With r2SCAN, we obtain for PdAg2Au (I4/mmm, tetragonal) a CIELAB lightness L* of 79, a CIELAB a* of 3, a CIE 1976 b* coordinate of 6 and a chroma C* of 7.
Calculations on Pd8AuSi2 (Immm, orthorhombic) with r2SCAN yield a CIELAB lightness L* of 83, a CIELAB a* of 1, a CIE 1976 b* coordinate of 6 and a chroma C* of 6.
With r²SCAN+rVV10, we obtain for Zr3TaS8 (R-3m, rhombohedral) a CIELAB lightness L* of 68, a CIELAB a* of -5, a CIE 1976 b* coordinate of -2 and a chroma C* of 5.
With r²SCAN+rVV10, we obtain for Rb3Ag2Br7 (I4/mmm, tetragonal) a CIELAB lightness L* of 30, a CIELAB a* of 21, a CIE 1976 b* coordinate of 27 and a chroma C* of 34.
Calculations on ordered Ga0.3Al0.7 (C2/m, monoclinic) with r2SCAN yield a CIELAB lightness L* of 97, a CIELAB a* of 0.00, a CIE 1976 b* coordinate of -1 and a chroma C* of 1.
With r²SCAN+rVV10, we obtain for BaHf4S8 (R-3m, rhombohedral) a CIELAB lightness L* of 49, a CIELAB a* of 2, a CIE 1976 b* coordinate of -21 and a chroma C* of 21.
With r2SCAN, we obtain for Fe2Ni (P-3m1, trigonal) a CIELAB lightness L* of 82, a CIELAB a* of -3, a CIE 1976 b* coordinate of 5 and a chroma C* of 5.
Calculations on Ru5AuGa6 (Immm) with r2SCAN yield a CIELAB lightness L* of 73, a CIELAB a* of -2, a CIE 1976 b* coordinate of 3 and a chroma C* of 3.